Simulation summary

[r2SCAN] Ca2Ir5InB2 (calcium iridium indium boride) [P4/mbm]: quadrupole coupling size (In) = 160 MHz, highest NQR line (In) = 26.7 MHz, quadrupole coupling size (B) = 0.271 MHz, highest NQR line (B) = 0.155 MHz